Calculated properties

r2SCAN predicts that Mg2ZnO3 (P-3m1) has a highest zone-centre vibration of the computed cell of 635.0 cm⁻¹.
N12 predicts that Cu2CoIrS4 (Pm) has a highest zone-centre vibration of the computed cell of 446.1 cm⁻¹.
HSE06 predicts that ordered Mg0.25Hg0.5Zn0.25Te (I-42m) has a highest zone-centre vibration of the computed cell of 242.8 cm⁻¹.
MACE-MPA-0 (machine-learned potential) predicts that Zr4AuIn (P2/m) has a highest zone-centre vibration of the computed cell of 170.7 cm⁻¹.